Calculated properties

r2SCAN+rVV10 predicts that BaSn2O2(OH)2 (space group P2_1/m) has a bulk modulus of 33 GPa.

PET-OMat-S (machine-learned potential) gives V6ZnSb (space group Pm-3) a bulk modulus of 148 GPa.

PET-MAD-S 1.6 (machine-learned potential) gives RaPbSe2 (space group R-3m) a bulk modulus of 41 GPa.

PET-MAD-S 1.6+D3(BJ) (machine-learned potential) predicts that Cs2Rb2AuIBr2 (space group Cmmm) has a bulk modulus of 11 GPa.

r2SCAN+rVV10 predicts that Dy2Se2S (space group Immm) has a bulk modulus of 52 GPa.

r2SCAN+rVV10 predicts that La4SiSeS2 (space group P2/m) has a bulk modulus of 75 GPa.

r²SCAN gives ScMg3Cu4 (space group P4/mmm) a bulk modulus of 80 GPa.

r²SCAN predicts that SrLaPt2Zn2 (space group P-3m1) has a bulk modulus of 71 GPa.

r²SCAN gives beta-sodium gallate a bulk modulus of 82 GPa.

r2SCAN+rVV10 gives Ag2AlSbSe4 (space group P1) a bulk modulus of 39 GPa.

SevenNet-0 (machine-learned potential) predicts that SrMg5Pd2 (space group Immm) has a bulk modulus of 46 GPa.

r²SCAN gives MnCo2Al4 (space group R-3m) a bulk modulus of 145 GPa.

r²SCAN predicts that BaSn (space group Cmcm) has a bulk modulus of 30 GPa.

r2SCAN+rVV10 predicts that La2Te (space group I4/mmm) has a bulk modulus of 58 GPa.

WC gives Na2SnBr4 (space group Cmmm) a bulk modulus of 13 GPa.

MACE-MPA-0+D3(BJ) (machine-learned potential) gives LaY2Cu3O6 (space group C2/m) a bulk modulus of 120 GPa.

r²SCAN predicts that niobium(III) oxide (space group R-3) has a bulk modulus of 155 GPa.

r²SCAN predicts that LaAg7Al5 (space group Imm2) has a bulk modulus of 96 GPa.

PBEsol gives Heusler YPd2Sn a bulk modulus of 124 GPa.

r2SCAN+rVV10 predicts that Sr2CaIn2Sb4 (space group C2/m) has a bulk modulus of 37 GPa.

r²SCAN predicts that Rb2LiAsO4 (space group Cmc21) has a bulk modulus of 39 GPa.

r²SCAN predicts that zinc orthoarsenite (space group Pbam) has a bulk modulus of 54 GPa.

r²SCAN predicts that Ba2TaMoN5 (space group Cmc2_1) has a bulk modulus of 91 GPa.

MACE-MPA-0 (machine-learned potential) predicts that Li2HgSiSe3Te (space group P1) (P1 order with 50% unlike pairs) has a bulk modulus of 27 GPa.